DFT results

HSE06 + SOC run on AgIn5Te8 (P-42m), electrons finished: Seebeck coefficient α for a doping density of 1e+18/cm³ at 300 K = -237 μV/K, Seebeck coefficient α for a doping density of 1e+19/cm³ at 300 K = -110 μV/K, Seebeck coefficient α for a doping density of 1e+20/cm³ at 300 K = -58 μV/K
r²SCAN + SOC run on Pb₃Zn₃TeO₁₄P₂ (P321), negative charge carriers (e⁻) finished: Seebeck coefficient α for a doping density of 1e+18/cm³ at 300 K = -420 μV/K, Seebeck coefficient α for a doping density of 1e+19/cm³ at 300 K = -228 μV/K, Seebeck coefficient α for a doping density of 1e+20/cm³ at 300 K = -77 μV/K